First-principles data

compound  symmetry  theory  result
SbAs₃O₆  No. 161  r²SCAN  unit cell volume (hexagonal axes) 963.0 Å³; number of formula units Z 6
hafnium tin oxide (HfSn₂O₆)  No. 162  N12  unit cell volume (Z = 1) 106.9 Å³
CuHgO2  P21/c  r²SCAN+rVV10  unit cell volume (Z = 2) 101.7 Å³; volume per atom 12.71 Å³
lithium samarium yttrium telluride (Li₄SmY₃Te₈)  No. 166  r²SCAN+rVV10  unit cell volume (hexagonal axes) 1377 Å³; number of formula units Z 3